DFT results

We ran GGA-PBE on TaTe4 (P4/mcc) and found that its unit cell volume is 302.3 Å³ and its number of atoms in the cell is 10.

We ran GGA-PBEsol on Mg2SSe (P4/mmm) and found that its unit cell volume is 75.22 Å³, its number of formula units Z is 1 and its volume per atom is 18.81 Å³.

When PtZn2 (I4/mmm) is calculated with r²SCAN, the unit cell volume (Z = 2) is 86.47 Å³.

We ran r2SCAN+rVV10 on NaGeN (P63mc) and found that its unit cell volume is 83.76 Å³ and its number of formula units Z is 2.

When Al2ZrO5 (Cmcm) is calculated with rigid-ion Morse (force field), the unit cell volume is 358.9 Å³ and the number of atoms in the cell is 32.

When BaSr3Sb2O (I4mm) is calculated with GGA-PBEsol, the unit cell volume (Z = 2) is 433.3 Å³.

When BaBi2S6 (P-31m) is calculated with GGA-PBEsol, the unit cell volume is 263.1 Å³ and the number of atoms in the cell is 9.

When CuAlSi2P4 (I-4) is calculated with r²SCAN, the unit cell volume (16 atoms) is 294.9 Å³.

We ran r²SCAN on Mo and found that its unit cell volume is 31.38 Å³ and its number of atoms in the cell is 2.

We ran r2SCAN+rVV10 on Mo3WTe2S2Se4 (Pm) and found that its unit cell volume is 257.5 Å³ and its number of formula units Z is 1.

We ran r²SCAN on SrPtF6 (Fm-3m) and found that its unit cell volume (Z = 4) is 653.3 Å³.

When RaZn2P2 (I4/mmm) is calculated with r²SCAN, the unit cell volume (10 atoms) is 221.3 Å³.